Rh2CoAl3 (P4/mmm), (110) surface, 8.3 Å film | HISS (remark: doubtful: it includes the strain energy of another functional's geometry) | surface energy per unit area: 2.19 J m-2
lead indium chromium fluoride PbIn<sub>2</sub>CrF<sub>8</sub> (No. 2) | r2SCAN+U shifted to the HSE06 gap | n(0): 1.74 | high-frequency dielectric constant ε<sub>∞</sub>: 3.03 | optical constant n at 589 nm: 1.78 | optical anisotropy Δn in the long-wavelength limit: 0.164 | birefringence at 589 nm: 0.200 | reciprocal dispersive power: 23
gadolinium tungsten oxide Gd<sub>2</sub>W<sub>3</sub>O<sub>12</sub> (No. 60) | r2SCAN meta-GGA | Pugh's ratio B/G: 2.22 | v<sub>l</sub>: 3.37 km s⁻¹ | transverse sound velocity: 1.79 km s⁻¹ | average sound speed v<sub>avg</sub>: 2.00 km s⁻¹ | T<sub>Debye</sub>: 213 K | κ<sub>min</sub>: 0.50 W/(m·K)
tin telluride SnTe (No. 194) | rSCAN | theoretical electronic band gap: 0.00 eV; vs measured: SnTe (phase not stated): band gap = 0.3 eV (8e+20 carriers per cm³, 4.2 K, p-type, tunnelling)
Ba-Sr-In compound Ba<sub>3</sub>Sr<sub>4</sub>In<sub>4</sub> (No. 71) | r2SCAN meta-GGA | Ba 5p PDOS per atom integrated over occupied states: 6.0 | barium 5p band centre (filled states only, Fermi level at zero): -14.34 eV | In 5s PDOS per atom integrated over occupied states: 1.6 | indium 5s band centre (filled states only, Fermi level at zero): -4.89 eV | In 5p PDOS per atom integrated over occupied states: 3.3 | indium 5p band centre (filled states only, Fermi level at zero): -0.75 eV
Mn-Fe compound Mn<sub>6</sub>Fe<sub>7</sub> (No. 2), (21-2) facet, slab: large | RPBE | E<sub>ads</sub>(O) from RPBE: -1.075 eV
(110)-oriented Sr<sub>3</sub>B<sub>2</sub>S<sub>6</sub> surface (No. 15), terminated by Sr over S | r2SCAN meta-GGA | half the trace of the surface stress tensor (tensile positive): 0.4 N/m
Cd<sub>5</sub>Se<sub>3</sub>Te<sub>2</sub> (No. 160), -0.75% uniaxial strain along [0001] | bond-order (force field) | wavenumber of the lowest-lying optical phonon at the Brillouin zone centre (negative if imaginary): 30.97 cm-1